Computed values

MnP-type PdGe in Pnma by r²SCAN+rVV10 => resistivity times mean free path 15.6 10⁻¹⁶ Ω m², resistivity times mean free path, along the best axis 13.4 10⁻¹⁶ Ω m², resistivity times mean free path, along the worst axis 20.0 10⁻¹⁶ Ω m², spin polarisation of the current, negative for the minority spin 0.00 %